Computed values

1. MnZnAl₃Sb₃Te₂ in R3m: r2SCAN+rVV10 volume of the conventional unit cell (hexagonal axes) 880.2 Å³, number of atoms in the cell 30
2. molybdenum (Mo): AM05 unit cell volume 30.65 Å³, number of atoms in the cell 2, volume per atom 15.32 Å³
3. HgCu₃S₃Te in P3m1: PBEsol unit-cell volume (Z = 1) 162.3 Å³, volume per atom 20.28 Å³
4. Hf₄N₃ in C2/m: r2SCAN cell volume V 184.9 Å³, number of formula units Z 2
5. Hg₆S₃Se₂Te in P3m1: PET-MAD-S 1.6 (machine-learned potential) unit cell volume (Z = 1) 345.7 Å³
6. Na3IrHg2Sn3 in P-62m: r2SCAN cell volume V 207.1 Å³, number of atoms in the cell 9
7. Hf₃CoPt₂Sn₃ in Imm2: r2SCAN unit-cell volume (Z = 2) 369.4 Å³
8. RaBaTi₂Se₆ in Pmn2₁: HSEsol unit cell volume 512.4 Å³, number of atoms in the cell 20
9. tritin tetroxide (Sn₃O₄) in P2₁/c: r2SCAN+rVV10 unit cell volume (Z = 2) 226.1 Å³, volume per atom 16.15 Å³
10. MnCo2Sn in Fm-3m: r2SCAN+rVV10 cell volume V (Z = 4) 208.5 Å³
11. cobalt monosilicide (CoSi) in Pnma: MACE-MPA-0 (machine-learned potential) unit cell volume (8 atoms) 92.66 Å³
12. Cs2AcPu3O12 in C2/m: r2SCAN unit cell volume (Z = 2) 635.8 Å³, volume per atom 17.66 Å³
13. Ca₂ZrTiO₆ in P4mm: rigid-ion Morse (force field) volume of the conventional unit cell 127.5 Å³, number of formula units Z 1
14. B2 ScIr in Pm3̄m: BEEF-vdW cell volume V (2 atoms) 33.84 Å³
15. VCo in Pm3̄m: r2SCAN volume of the conventional unit cell (2 atoms) 24.10 Å³
16. KTl₂NdBr₆ in R3: r2SCAN+rVV10 unit cell volume (hexagonal axes) 1132 Å³, number of formula units Z 3